| Compound | Space group | Functional | Result |
|---|---|---|---|
| TiPO₄ | Pnma | r2SCAN+U | effective density of states in the valence band at 300 K 1.4e+21 per cm³; E(VB) − E(VB−1) in the spin channel of the valence-band maximum 0.00 eV; absolute energy difference between the majority- and minority-spin VBMs 2.57 eV |
| Mn₇H₄P₆O₂₄ | P1̄ | r2SCAN+U | effective density of states in the valence band at 300 K 3.6e+20 per cm³; E(VB) − E(VB−1) in the spin channel of the valence-band maximum 0.23 eV; absolute energy difference between the majority- and minority-spin VBMs 0.13 eV |
| RbEuI3 | Cmcm | r2SCAN+rVV10 | effective density of states in the valence band at 300 K 2.8e+21 per cm³; E(VB) − E(VB−1) in the spin channel of the valence-band maximum 0.00 eV; absolute energy difference between the majority- and minority-spin VBMs 2.68 eV |
| TiEuSiO₅ | C2/c | r²SCAN | effective density of states in the valence band at 300 K 1.4e+21 per cm³; E(VB) − E(VB−1) in the spin channel of the valence-band maximum 0.00 eV |
| U₂P₃O₁₂ | Cc | r2SCAN+U | effective density of states in the valence band at 300 K 4.6e+20 per cm³; E(VB) − E(VB−1) in the spin channel of the valence-band maximum 0.00 eV; absolute energy difference between the majority- and minority-spin VBMs 2.30 eV |
| NpNiBaS₃ | Cmcm | r²SCAN | effective density of states in the valence band at 300 K 1.4e+20 per cm³; E(VB) − E(VB−1) in the spin channel of the valence-band maximum 0.00 eV; absolute energy difference between the majority- and minority-spin VBMs 0.23 eV |
| ReTm₆O₁₂ | R3̄ | r²SCAN | effective density of states in the valence band at 300 K 1e+21 per cm³; E(VB) − E(VB−1) in the spin channel of the valence-band maximum 1.74 eV; absolute energy difference between the majority- and minority-spin VBMs 1.82 eV |
| Ba2US6 | P42/nmc | r2SCAN+rVV10 | effective density of states in the valence band at 300 K 1.1e+20 per cm³; E(VB) − E(VB−1) in the spin channel of the valence-band maximum 0.00 eV; absolute energy difference between the majority- and minority-spin VBMs 0.97 eV |
| Ba₃O₆As | Cmc2₁ | r²SCAN | effective density of states in the valence band at 300 K 3.4e+20 per cm³; E(VB) − E(VB−1) in the spin channel of the valence-band maximum 0.09 eV; absolute energy difference between the majority- and minority-spin VBMs 0.45 eV |
| C₁₃H₁₁CuNO₄ | Cc | r2SCAN+rVV10 | effective density of states in the valence band at 300 K 9.1e+20 per cm³; E(VB) − E(VB−1) in the spin channel of the valence-band maximum 0.00 eV; absolute energy difference between the majority- and minority-spin VBMs 0.10 eV |
| C₁₂H₁₆CuN₂O₈ | P1̄ | r2SCAN+rVV10 | effective density of states in the valence band at 300 K 6e+20 per cm³; E(VB) − E(VB−1) in the spin channel of the valence-band maximum 0.81 eV; absolute energy difference between the majority- and minority-spin VBMs 0.19 eV |
| AmSrLiTeO₆ | Pc | r²SCAN | effective density of states in the valence band at 300 K 1.3e+20 per cm³; E(VB) − E(VB−1) in the spin channel of the valence-band maximum 0.10 eV; absolute energy difference between the majority- and minority-spin VBMs 1.86 eV |
| MnNi₂F₆ | P3̄1m | r2SCAN+U | effective density of states in the valence band at 300 K 7.9e+20 per cm³; E(VB) − E(VB−1) in the spin channel of the valence-band maximum 0.00 eV; absolute energy difference between the majority- and minority-spin VBMs 1.32 eV |
| Mg2MnSc3S8 | C2/m | r²SCAN | effective density of states in the valence band at 300 K 3.7e+19 per cm³; E(VB) − E(VB−1) in the spin channel of the valence-band maximum 0.52 eV; absolute energy difference between the majority- and minority-spin VBMs 0.56 eV |
| ZnPuF₆·3H₂O | C2/c | r²SCAN | effective density of states in the valence band at 300 K 9.1e+20 per cm³; E(VB) − E(VB−1) in the spin channel of the valence-band maximum 0.00 eV; absolute energy difference between the majority- and minority-spin VBMs 0.84 eV |
| Cs3U2NpS9 | P-3m1 | r2SCAN+rVV10 | effective density of states in the valence band at 300 K 1.5e+19 per cm³; E(VB) − E(VB−1) in the spin channel of the valence-band maximum 0.05 eV; absolute energy difference between the majority- and minority-spin VBMs 0.06 eV |
| PrCe₂Na₃S₆ | C2/m | r²SCAN | effective density of states in the valence band at 300 K 1.4e+21 per cm³; E(VB) − E(VB−1) in the spin channel of the valence-band maximum 0.00 eV; absolute energy difference between the majority- and minority-spin VBMs 2.01 eV |
| V₂In₂O₇ | Fd3̄m | r2SCAN+U | effective density of states in the valence band at 300 K 4.5e+20 per cm³; E(VB) − E(VB−1) in the spin channel of the valence-band maximum 0.00 eV; absolute energy difference between the majority- and minority-spin VBMs 1.06 eV |
| Ti₆O₁₁ | P1̄ | r2SCAN+U | effective density of states in the valence band at 300 K 1.6e+20 per cm³; E(VB) − E(VB−1) in the spin channel of the valence-band maximum 0.04 eV; absolute energy difference between the majority- and minority-spin VBMs 0.20 eV |
| CrAgNa₂Br₆ | R3 | r2SCAN+U+rVV10 | effective density of states in the valence band at 300 K 1.5e+20 per cm³; E(VB) − E(VB−1) in the spin channel of the valence-band maximum 0.11 eV; absolute energy difference between the majority- and minority-spin VBMs 0.06 eV |
| UIn₂CdCl₈ | P2/m | r2SCAN+U | effective density of states in the valence band at 300 K 2.9e+19 per cm³; E(VB) − E(VB−1) in the spin channel of the valence-band maximum 0.54 eV; absolute energy difference between the majority- and minority-spin VBMs 0.15 eV |
| C₂₄H₂₂CuN₄O₄ | P1̄ | r2SCAN+rVV10 | effective density of states in the valence band at 300 K 1.2e+20 per cm³; E(VB) − E(VB−1) in the spin channel of the valence-band maximum 0.33 eV; absolute energy difference between the majority- and minority-spin VBMs 0.07 eV |
| NpInBr₄ | C2/c | r2SCAN+rVV10 | effective density of states in the valence band at 300 K 3.9e+20 per cm³; E(VB) − E(VB−1) in the spin channel of the valence-band maximum 0.00 eV; absolute energy difference between the majority- and minority-spin VBMs 0.67 eV |
| Gd₂C₃O₉ | I2₁3 | r²SCAN | effective density of states in the valence band at 300 K 1.3e+21 per cm³; E(VB) − E(VB−1) in the spin channel of the valence-band maximum 0.00 eV; absolute energy difference between the majority- and minority-spin VBMs 0.01 eV |
| Cr₂BiGdO₈ | Imm2 | r2SCAN+U | effective density of states in the valence band at 300 K 8.3e+19 per cm³; E(VB) − E(VB−1) in the spin channel of the valence-band maximum 0.03 eV; absolute energy difference between the majority- and minority-spin VBMs 1.78 eV |
| PuICl₂ | Cmcm | r2SCAN+rVV10 | effective density of states in the valence band at 300 K 1.8e+20 per cm³; E(VB) − E(VB−1) in the spin channel of the valence-band maximum 0.00 eV; absolute energy difference between the majority- and minority-spin VBMs 0.52 eV |
| MgCrVS4 | Imma | r²SCAN | effective density of states in the valence band at 300 K 1.3e+20 per cm³; E(VB) − E(VB−1) in the spin channel of the valence-band maximum 0.07 eV; absolute energy difference between the majority- and minority-spin VBMs 0.75 eV |
| CrHCl₄ | C2/c | r2SCAN+U+rVV10 | effective density of states in the valence band at 300 K 1.1e+21 per cm³; E(VB) − E(VB−1) in the spin channel of the valence-band maximum 0.00 eV |
| VSnO₄ | Cmmm | r2SCAN+U | effective density of states in the valence band at 300 K 1.3e+20 per cm³; E(VB) − E(VB−1) in the spin channel of the valence-band maximum 1.19 eV; absolute energy difference between the majority- and minority-spin VBMs 0.74 eV |
| CoNa₄TeO₆ | P2/c | r2SCAN+U | effective density of states in the valence band at 300 K 1.2e+21 per cm³; E(VB) − E(VB−1) in the spin channel of the valence-band maximum 0.00 eV; absolute energy difference between the majority- and minority-spin VBMs 0.04 eV |
| Mn₄MgCuO₈ | P1 | r2SCAN+U | effective density of states in the valence band at 300 K 1.8e+20 per cm³; E(VB) − E(VB−1) in the spin channel of the valence-band maximum 0.24 eV; absolute energy difference between the majority- and minority-spin VBMs 0.22 eV |
| CrCs₂Cl₄ | Cmce | r2SCAN+U+rVV10 | effective density of states in the valence band at 300 K 3.8e+20 per cm³; E(VB) − E(VB−1) in the spin channel of the valence-band maximum 0.16 eV; absolute energy difference between the majority- and minority-spin VBMs 2.44 eV |